Computed values

crystal & symmetry & method & ΔE to next VB (same spin) [eV] \\
\hline
Mn3Cr3O8 & C2/m & r²SCAN+U & 0.19 \\
MnSb2O6 & P42/mnm & r²SCAN+U & 0.00 \\
CsTaVS5 & P-1 & r²SCAN+rVV10 & 0.28 \\